Within BLYP, rubidium iron molybdate (RbFeMo$_2$O$_8$) (P$\bar{3}$m1, trigonal) is found to have a calculated energy gap of 1.1 eV.
Within r2SCAN, SnGeSe$_4$ (C2, monoclinic) is found to have a calculated energy gap of 1.9 eV.